Simulation summary

Compound; Symmetry; Method; Permittivity at 633 nm (ε1); Permittivity at 633 nm (ε2)
intermetallic ScTiNiIr; F-43m, No. 216; DFT-r2SCAN; -0.07; 14
Ca2Pd2Zn; C2/c; DFT-r2SCAN; -7.1; 13
Ba2PdGa; R3m; r2SCAN+rVV10; -8.1; 9.3
Mg2Ag5; C2/c; DFT-r2SCAN; -22; 5.1
intermetallic Ca2PdAu3Al4; P-4m2, No. 115; DFT-r2SCAN; -12; 11
ThCu2; P6/mmm; DFT-r2SCAN; -17; 17
Mg8In2Ga; Immm; DFT-r2SCAN; -28; 40
intermetallic Cu4AgBi; F-43m, No. 216; DFT-r2SCAN; -12; 19